Al₂SeO₆ in No. 136 | HSEsol | total spin moment: 0.00 μB per formula unit
UFe₂C₂ in No. 164 | r2SCAN | total spin moment: 0.00 μB per formula unit
PtFe₆Ni₇ in No. 123 | PBEsol (remark: another spin order may be lower) | total spin moment: 20.06 μB per formula unit
ThReOsP₂ in No. 119 | r2SCAN | total spin moment: 0.00 μB per formula unit
Na₂CaSi₄ in No. 166 | r2SCAN+rVV10 | total spin moment: 0.00 μB per formula unit
Co3InFeO6 in Cm | r2SCAN | total spin moment: 0.00 μB per formula unit
Hg₂ZnO₃ in No. 7 | r2SCAN+rVV10 | total spin moment: 0.00 μB per formula unit
LaCd2 in P6/mmm | r2SCAN (remark: the magnetic order is undecided) | total spin moment: 0.00 μB per formula unit
Rh₂GaAs in No. 31 | r2SCAN+rVV10 | total spin moment: 0.00 μB per formula unit
Ni₃Ga₇ in No. 229 | r2SCAN | total spin moment: 0.00 μB per formula unit
Mn₃AsC in No. 221 | PBE (remark: not the ground state) | total spin moment: 2.93 μB per formula unit
Sc₄MgCl in No. 187 | r2SCAN+rVV10 | total spin moment: 1.96 μB per formula unit
LaZrIr in No. 129 | r2SCAN+D4 | total spin moment: 0.00 μB per formula unit
Mo₂CoRh₅ in No. 38 | r2SCAN | total spin moment: 0.00 μB per formula unit
FeGa₂Al in No. 136 | r2SCAN | total spin moment: 0.00 μB per formula unit
Al₂CS in No. 166 | r2SCAN | total spin moment: 0.00 μB per formula unit
D03 Fe₃Ga | LDA | total spin moment: 5.73 μB per formula unit
BaCuSF in P4/nmm | r2SCANh | total spin moment: 0.00 μB per formula unit
Rb₅KCo₂O₅ in No. 8 | PBE+U | total spin moment: 0.00 μB per formula unit
CaTi2O4-type MgCr₂O₄ | r2SCAN+rVV10 (remark: in its own antiferromagnetic order) | total spin moment: 0.00 μB per formula unit
AgS₂O₆F₂ in No. 14 | r2SCAN+rVV10 (remark: the magnetic order is undecided) | total spin moment: 1.00 μB per formula unit
ScVN in P4/nmm | r2SCAN | total spin moment: 0.3 μB per formula unit
CaGa₄N₄ in No. 164 | r2SCANh | total spin moment: 0.00 μB per formula unit
Mn₃CoSi₄ in No. 146 | r2SCAN | total spin moment: 6.68 μB per formula unit